r2SCAN predicts that Y₂Ni₂Si₂C (C2/m, monoclinic) has a reflectance (450 nm) of 40 %, a reflectance (550 nm) of 42 %, a reflectance (633 nm) of 43 % and a reflectance (650 nm) of 42 %.

r2SCAN gives ScCu₈Ga₃ (P3m1, trigonal) a reflectance (450 nm) of 65 %, a reflectance (550 nm) of 74 %, a reflectance (633 nm) of 73 % and a reflectance (650 nm) of 73 %.